compound; symmetry; system; method; remark; heat of solution at saturation [eV]; change of volume [Å³ per solute atom]
ScHf4N5; I4/m; single silicon impurity atom; DFT (r2SCAN); it replaces N; 3.63; 13.9